First-principles data

When Au2Co2Ti3Hf in Cm (external pressure of 15 GPa) is calculated with GGA-PBEsol (remark: doubtful: it relaxed to a cell whose proportions differ from the given one's by over 8%), the N(E) within ~0.4 eV of E_F is 0.855 states/eV per atom. When As replacing Ge (As_Ge) (4-fold site) in Au2SrGe2 in Cmme (1 in every 12 substituted) is calculated with HSEsol, the N(E) within ~0.4 eV of E_F is 0.338 states/eV per atom. We ran GGA-PBEsol on Au2Ca4O in P21/m and found that its N(E) within ~0.4 eV of E_F is 0.447 states/eV per atom. We ran r²SCAN+SOC on a neutral Sc antisite on the Rh site (Sc_Rh) (14-fold site) in CuRh4Sc3 in R-3m (cell size N_atoms = 32) and found that its N(E) within ~0.4 eV of E_F is 0.410 states/eV per atom.